{"compound": "Hg₄BeSe₅", "space_group": "I-4, no. 82", "method": "r²SCAN+rVV10", "mean force-constant self-term for Hg [N/m]": 68, "mean force-constant self-term for Be [N/m]": 103, "mean force-constant self-term for Se [N/m]": 120}
{"compound": "Cs₂RuO₄", "space_group": "Pnma, no. 62", "method": "r2SCAN", "mean force-constant self-term for Cs [N/m]": 32, "mean force-constant self-term for Ru [N/m]": 671, "mean force-constant self-term for O [N/m]": 200}
{"compound": "ScInO₃", "space_group": "P6₃/mmc, no. 194", "method": "r2SCAN", "mean force-constant self-term for Sc [N/m]": 327, "mean force-constant self-term for In [N/m]": 211, "mean force-constant self-term for O [N/m]": 185}
{"compound": "CuCo₄GaS₈", "space_group": "F-43m, no. 216", "method": "r2SCAN", "mean force-constant self-term for Cu [N/m]": 80, "mean force-constant self-term for Co [N/m]": 265, "mean force-constant self-term for Ga [N/m]": 174, "mean force-constant self-term for S [N/m]": 196}
{"compound": "La₂(SO₄)₃", "space_group": "R-3c, no. 167", "method": "r2SCAN", "mean force-constant self-term for La [N/m]": 206, "mean force-constant self-term for S [N/m]": 1246, "mean force-constant self-term for O [N/m]": 354}
{"compound": "Rb₃Co(CN)₆", "space_group": "P2₁/c, no. 14", "method": "r2SCAN", "mean force-constant self-term for Rb [N/m]": 30, "mean force-constant self-term for Co [N/m]": 588, "mean force-constant self-term for C [N/m]": 736, "mean force-constant self-term for N [N/m]": 618}
{"compound": "MgP2", "space_group": "Pna21", "method": "r2SCAN", "mean force-constant self-term for Mg [N/m]": 96, "mean force-constant self-term for P [N/m]": 187}
{"compound": "Na2LiY3Se6", "space_group": "C2/m", "method": "r²SCAN+rVV10", "mean force-constant self-term for Na [N/m]": 36, "mean force-constant self-term for Li [N/m]": 10, "mean force-constant self-term for Y [N/m]": 126, "mean force-constant self-term for Se [N/m]": 93}
{"compound": "CaB6", "space_group": "Pm-3m", "method": "r2SCAN", "mean force-constant self-term for Ca [N/m]": 40, "mean force-constant self-term for B [N/m]": 374}
{"compound": "Rb₂PtSe₂", "space_group": "Immm, no. 71", "method": "r²SCAN+rVV10", "mean force-constant self-term for Rb [N/m]": 34, "mean force-constant self-term for Pt [N/m]": 195, "mean force-constant self-term for Se [N/m]": 122}
{"compound": "LuCuO₃", "space_group": "Pnma, no. 62", "method": "r2SCAN", "mean force-constant self-term for Lu [N/m]": 204, "mean force-constant self-term for Cu [N/m]": 389, "mean force-constant self-term for O [N/m]": 199}
{"compound": "Ag3SbS3", "space_group": "P21/c", "method": "r2SCAN", "mean force-constant self-term for Ag [N/m]": 58, "mean force-constant self-term for Sb [N/m]": 147, "mean force-constant self-term for S [N/m]": 110}
{"compound": "CoPd₂", "space_group": "Immm, no. 71", "method": "r2SCAN", "mean force-constant self-term for Co [N/m]": 99, "mean force-constant self-term for Pd [N/m]": 159}
{"compound": "AgRhF6", "space_group": "P21/c", "method": "r2SCAN", "mean force-constant self-term for Ag [N/m]": 146, "mean force-constant self-term for Rh [N/m]": 737, "mean force-constant self-term for F [N/m]": 137}
{"compound": "Ca₂MgBi₂", "space_group": "Cmc2₁, no. 36", "method": "r²SCAN+rVV10", "mean force-constant self-term for Ca [N/m]": 55, "mean force-constant self-term for Mg [N/m]": 71, "mean force-constant self-term for Bi [N/m]": 80}
{"compound": "Ti₃O₅", "space_group": "C2/m, no. 12", "method": "r²SCAN+U", "mean force-constant self-term for Ti [N/m]": 296, "mean force-constant self-term for O [N/m]": 199}